Simulation summary

DFT (r2SCAN) predicts that Al3Ta2C4 (No. 194) has a volume of the conventional unit cell (18 atoms) of 200.5 Å³ and a volume per atom of 11.14 Å³.
DFT-PBEsol predicts that Al12AgCuPt2Ru2 (No. 107) has a volume of the conventional unit cell (Z = 2) of 619.5 Å³ and a volume per atom of 17.21 Å³.
DFT (LDA) predicts that TaS2 (P63/mmc) has a volume of the conventional unit cell (6 atoms) of 107.0 Å³.
r²SCAN+D3(BJ) predicts that Sc3CuZn3Si2 (P-62m) has a volume of the conventional unit cell of 142.4 Å³, a number of formula units Z of 1 and a volume per atom of 15.83 Å³.
AM05 gives Ga3InBa (No. 119) a volume of the conventional unit cell of 235.5 Å³ and a number of atoms in the cell of 10.
PET-MAD-S 1.6 (machine-learned potential) predicts that WRb3S4 (No. 217) has a volume of the conventional unit cell (Z = 2) of 526.2 Å³ and a volume per atom of 32.88 Å³.
DFT (r2SCAN) predicts that NbAs (I41md) has a volume of the conventional unit cell (8 atoms) of 140.6 Å³.
hybrid DFT (HSE06) predicts that ZnAgCuBr4 (No. 16) has a volume of the conventional unit cell (Z = 1) of 204.6 Å³.
PET-OMat (a learned potential that was trained on PBE), at its own relaxed structure and not DFT's predicts that B2 CoTi has a volume of the conventional unit cell of 26.52 Å³, a number of formula units Z of 1 and a volume per atom of 13.26 Å³.
OFR2 predicts that SnCdAg2Se2S2 (No. 6) has a volume of the conventional unit cell of 205.7 Å³ and a number of atoms in the cell of 8.
GFN1-xTB (tight binding) predicts that diamond-cubic germanium (No. 227) has a volume of the conventional unit cell of 195.1 Å³, a number of atoms in the cell of 8 and a volume per atom of 24.38 Å³.
DFT (r2SCAN) gives PbTa2 (No. 139) a volume of the conventional unit cell (6 atoms) of 118.6 Å³ and a volume per atom of 19.76 Å³.
DFT-PBE predicts that B1 indium(III) nitride has a volume of the conventional unit cell (Z = 4) of 104.4 Å³.
MACE-MPA-0 (machine-learned potential) gives willemite-II Si3N4 (I-43d) a volume of the conventional unit cell (Z = 4) of 273.0 Å³.
r²SCAN+rVV10 predicts that InBe2CuTe4 (No. 82) has a volume of the conventional unit cell of 413.3 Å³, a number of formula units Z of 2 and a volume per atom of 25.83 Å³.
DFT-PBEsol gives Bi2GdO4Cl (No. 123) a volume of the conventional unit cell (Z = 1) of 132.7 Å³.
DFT (r2SCAN) gives Ga2Zn4Sc (No. 65) a volume of the conventional unit cell of 225.3 Å³ and a number of formula units Z of 2.
DFT (r2SCAN) gives V2Ni (Cmmm) a volume of the conventional unit cell (30 atoms) of 366.0 Å³.
DFT-PBEsol gives WAgO3 (No. 221) a volume of the conventional unit cell (Z = 1) of 59.10 Å³ and a volume per atom of 11.82 Å³.
DFT (LDA) predicts that PdPtCo2 (No. 47) has a volume of the conventional unit cell (Z = 1) of 49.81 Å³.
DFT-PBEsol gives simple cubic elemental tin a volume of the conventional unit cell (1 atom) of 27.98 Å³ and a volume per atom of 27.98 Å³.
PET-MAD-S 1.6 (machine-learned potential) predicts that BiCs3As2F18 (No. 147) has a volume of the conventional unit cell (24 atoms) of 425.9 Å³ and a volume per atom of 17.75 Å³.
DFT-PBE gives Al3CuNi (No. 156) a volume of the conventional unit cell of 71.94 Å³ and a number of atoms in the cell of 5.
DFT-PBEsol gives Co5Mg2O7 (No. 44) a volume of the conventional unit cell (Z = 2) of 310.7 Å³ and a volume per atom of 11.10 Å³.
DFT (r2SCAN) predicts that RuLaSbO6 (No. 149) has a volume of the conventional unit cell of 124.7 Å³, a number of atoms in the cell of 9 and a volume per atom of 13.86 Å³.
r²SCAN+rVV10 gives MgGaAlSiN4 (Pc) a volume of the conventional unit cell (Z = 2) of 171.0 Å³.
r²SCAN+rVV10 gives V3Se2 (No. 139) a volume of the conventional unit cell of 169.8 Å³ and a number of atoms in the cell of 10.
DFT-PBEsol gives NiCdLa4O4 (No. 65) a volume of the conventional unit cell of 420.1 Å³, a number of formula units Z of 2 and a volume per atom of 21.00 Å³.
r²SCAN+rVV10 gives LaLiK2Br6 (No. 14) a volume of the conventional unit cell (20 atoms) of 637.4 Å³.
DFT (r2SCAN) gives Zn3CuSe4 (P-43m) a volume of the conventional unit cell (Z = 1) of 176.0 Å³.
PET-OMat-S (machine-learned potential) gives PbGe3Te4 (No. 8) a volume of the conventional unit cell of 484.4 Å³ and a number of formula units Z of 2.
r²SCAN0 gives CuAgSr2As2 (No. 187) a volume of the conventional unit cell (Z = 1) of 141.9 Å³.